Computed values

Cs₂Au₂ZnHgTe₄ (C222, orthorhombic) / r2SCAN / conventional cell volume 736.3 Å³ / number of atoms in the cell 20
Sn₃PbSi₂ (I4̄m2, tetragonal) / SOGGA / conventional cell volume 358.9 Å³ / number of formula units Z 2 / volume per atom 29.91 Å³